First-principles data

La2NiMnS6 (Fm-3m); PW91 (remark: another spin order may be lower); net magnetic moment: 3.43 μB per formula unit
Co2Ni2GaHg3 (Fmmm); DFT (PBEsol) (remark: another spin order may be lower); total moment μ_tot: 0.83 μB per formula unit
Nb4AgC2 (Cmcm); r2SCAN meta-GGA; total moment μ_tot: 0.00 μB per formula unit
PdFe4Ni2 (P-1); HISS (remark: another spin order may be lower); net moment: 14.41 μB/formula unit
FeAl (Pm-3m); DFT (PBEsol) (remark: other calculations of this phase find no net moment); magnetic moment per formula unit: 0.71 μB
SrHgCl (P4/nmm); r2SCAN+rVV10; total spin moment: 0.00 μB per formula unit
CsThIr4Si4 (P4/mmm); r2SCAN meta-GGA; magnetic moment: 0.00 μB per formula unit
NdCd (Pm-3m); r2SCAN meta-GGA (remark: 4f moments left out); net moment: 0.51 μB/formula unit
Pb16Ti15GeO48 (I4/mmm); r2SCANh; total spin moment: 0.00 μB/formula unit
Li3MgNi4O8 (R-3m); r2SCAN meta-GGA; total magnetic moment: 5.00 μB per formula unit
Mg2ZnAs2 (I41/acd); r2SCAN+rVV10; magnetic moment: 0.00 μB per formula unit
YZr2Te3 (P-6m2); r2SCAN+rVV10 (remark: the magnetic order is undecided); total magnetic moment per formula unit: 0.84 μB